DFT results

non-crystalline La<sub>0.85</sub>Ta<sub>0.09</sub>Hf<sub>0.06</sub>O<sub>x</sub> by r2SCAN+rVV10 (remark: a learned potential made the glass; this method failed its lab check; its conductivities tend to be low) => Allen-Feldman thermal conductivity (100 K) 0.418 W/(m K), Allen-Feldman thermal conductivity (150 K) 0.540 W/(m K), Allen-Feldman thermal conductivity (200 K) 0.619 W/(m K), Allen-Feldman thermal conductivity (250 K) 0.669 W/(m K), Allen-Feldman thermal conductivity (400 K) 0.742 W/(m K), Allen-Feldman thermal conductivity (500 K) 0.763 W/(m K)
Li<sub>2</sub>TaO<sub>3</sub> [C2/m], (010) face, 13.2 Å film by WC (remark: doubtful: it includes the strain energy of another functional's geometry) => surface energy 1.88 J/m2